DFT results

- BaCaMgSbP (Cmc21): r2SCAN+rVV10 EFG Vzz (Ba) 9.23 ×10²¹ V/m², (Vxx − Vyy)/Vzz at the Ba site 0.72, Ba NQCC (absolute value) 52.7 MHz, highest-frequency Ba NQR line 28.5 MHz, EFG Vzz (Ca) -1.05 ×10²¹ V/m², (Vxx − Vyy)/Vzz at the Ca site 0.83